Calculated properties

SnAuBa [P63/mmc] by r2SCAN+SOC → cell volume 191.5 Å³, number of formula units Z 2, volume per atom 31.91 Å³
Zn2SiS4 [Fd-3m] by PET-OMat-S (machine-learned potential) → cell volume 1022 Å³, number of formula units Z 8
Zr2HfO6 [P-3m1] by DFT (PBEsol) → cell volume 96.45 Å³, number of formula units Z 1
SnYLaTe7 [Amm2] by optB86b-vdW → cell volume 632.4 Å³, number of atoms in the cell 20
PdNi2 [P-3m1] by MACE-MPA-0 (machine-learned potential) → cell volume 37.89 Å³, number of atoms in the cell 3
Pb8Se3Te4S [Pm] by DFT (PBEsol) → cell volume 491.2 Å³, number of formula units Z 1
Rh5V [Cmmm] by r2SCAN meta-GGA → cell volume 162.5 Å³, number of formula units Z 2, volume per atom 13.54 Å³
Y8C2BiSb3 [Amm2] by HSE06 hybrid DFT → cell volume (Z = 2) 721.2 Å³
Nowotny–Juza CdLiAs by DFT-LDA → cell volume (Z = 4) 232.7 Å³
MoLa3O6 [P63/mcm] by r2SCAN meta-GGA → cell volume 373.0 Å³, number of formula units Z 2
Zn8Cu4Sr [I4/mmm] by r2SCAN meta-GGA → cell volume (26 atoms) 386.9 Å³
Mo3TiGe8 [Pm] by PET-OMAD-S (machine-learned potential) → cell volume (Z = 1) 187.3 Å³
InGaO3 [R-3] by PET-OMAD-S (machine-learned potential) → cell volume (hexagonal axes) 335.8 Å³, number of formula units Z 6
marcasite-type RuAs2 [Pnnm] by rev-vdW-DF2 → cell volume (Z = 2) 101.9 Å³, volume per atom 16.98 Å³
Cr2BiGdO6 [Pmc21] by r2SCAN meta-GGA → cell volume (20 atoms) 227.8 Å³
VBr3 [C2/m] by DFT-LDA → cell volume 398.5 Å³, number of atoms in the cell 16
Au2GePSb [Amm2] by SevenNet-0 (machine-learned potential) (remark: doubtful: it relaxed to a cell whose proportions differ from the given one's by over 8%) → cell volume 479.8 Å³, number of atoms in the cell 20, volume per atom 23.99 Å³
RuF2Cl2 [Cmmm] by DFT-LDA (remark: not the ground state) → cell volume (10 atoms) 159.1 Å³, volume per atom 15.91 Å³
sodium thioantimonate (Na3SbS4) [I-43m] by DFT (PBEsol) → cell volume 360.3 Å³, number of formula units Z 2
CsCrO3F [Cc] by r2SCAN meta-GGA → cell volume 469.0 Å³, number of formula units Z 4, volume per atom 19.54 Å³
AlIr4Nb [F-43m] by PET-OMat-S (machine-learned potential) → cell volume 389.3 Å³, number of formula units Z 4
Co3CrNb2 [P63/mmc] by PET-OMat-S (machine-learned potential) → cell volume 155.4 Å³, number of formula units Z 2
InBa2KI6 [R3] by r2SCAN+rVV10 → cell volume (hexagonal axes) 1509 Å³, number of atoms in the cell 30
V5NbC3 [P31m] by r2SCAN+D3(BJ)+SOC → cell volume (9 atoms) 100.8 Å³
YIn3N4 [R3m] by r2SCAN meta-GGA → cell volume (hexagonal axes) 1116 Å³, number of atoms in the cell 72
AuScSi [F-43m] by r2SCAN meta-GGA → cell volume (Z = 4) 233.4 Å³
C4H10F4PbS2 [P21/c] by rVV10 → cell volume (84 atoms) 906.9 Å³
Be2AuTa2 [P4/mbm] by r2SCAN meta-GGA → cell volume (Z = 2) 135.4 Å³, volume per atom 13.54 Å³
In4ZnCa [Cmcm] by r2SCAN meta-GGA → cell volume (24 atoms) 589.0 Å³
Co4V [I4/m] by r2SCAN meta-GGA → cell volume 112.3 Å³, number of formula units Z 2
ordered IrGe0.25Si0.75 [Pmc21] by SevenNet-0 (machine-learned potential) → cell volume 238.9 Å³, number of atoms in the cell 16
Al2CuNiPt [Cm] by HISS+SOC → cell volume 143.5 Å³, number of atoms in the cell 10